Calculated properties

Formula & Space group & Case & Method & Remark & Result \\
\hline
Ba3RhO6 & C2/m & - & DFT-r2SCAN & - & mass per unit volume 6.08 g/cm³ \\
Yb7Ni4Sn13 & P4/m & - & DFT-r2SCAN & - & electric field gradient V_zz at Ni -2.55 ×10²¹ V/m²; EFG asymmetry parameter η at the Ni site 0.42; magnitude of the Ni quadrupole coupling constant 9.99 MHz; frequency of the uppermost Ni NQR line 5.14 MHz \\
ZrCoRhAl & F-43m & - & DFT-r2SCAN & - & Im ε_inter at ħω = 0.5 eV 38; Im ε_inter at ħω = 0.75 eV 29; Im ε_inter at ħω = 1 eV 15; Im ε_inter at ħω = 1.25 eV 13; Im ε_inter at ħω = 1.5 eV 13; Im ε_inter at ħω = 2 eV 16 \\
La2AgCu & P4/mmm & - & DFT-HSE06 & without LO-TO splitting & highest phonon wavenumber at q = 0 (without LO–TO splitting) 107 cm^-1 \\
CuIn0.1Sc0.9O2 & R-3m & chemically disordered alloy & DFT-HSE06 & - & calculated band gap 3.62 eV \\
PbSn3Te4 & Cmmm & electrons as charge carriers & HSE06 with spin–orbit coupling & - & Seebeck coefficient α for a doping density of 1e+18/cm³ at 600 K 22 uV/K; Seebeck coefficient α for a doping density of 1e+19/cm³ at 600 K -110 uV/K; Seebeck coefficient α for a doping density of 1e+20/cm³ at 600 K -136 uV/K; Seebeck coefficient α for a doping density of 1e+21/cm³ at 600 K -81 uV/K \\
gamma0-Li2ZnSiO4 & - & - & DFT-r2SCAN & - & elastic shear modulus 49.0 GPa; Young's modulus 126 GPa; Poisson coefficient 0.29; mass per unit volume 3.42 g/cm³; hydrostatic bulk modulus 97.6 GPa; universal anisotropic index 0.18 \\
HgSnF6 & R-3 & - & DFT-HSE06 & - & m*_DOS,e (HSE06) 0.52 m_0; HSE06 Fermi surface complexity factor for electrons 1; minimum eigenvalue of the electron effective mass tensor at the HSE06 level 0.48 m_0; effective mass m* of electrons along the axis of largest mass from the HSE06 hybrid functional 0.56 m_0; assured HSE06 conduction-band complexity factor 1; assured conduction-band density of states effective mass at the HSE06 level 0.52 m_0 \\